Simulation summary

compound & space group & case & method & remark & formation energy (E_F = E_g/2) [eV] \\
\hline
Ga₂Te₃ (gallium(III) telluride) & Cc & Ga antisite on the Te site, under growth conditions most conducive to the defect, on the 4a site at (0.13, 0.42, 0.36) & r²SCAN+rVV10 with HSE06 band edges & further charges may be stable & 2.18 \\